* orthorhombic Al6 Co2 Ni2 Rh1 Ru1 (Pmm2): BLYP (remark: doubtful: it includes the strain energy of another functional's geometry) ΔE_f -0.69 eV per atom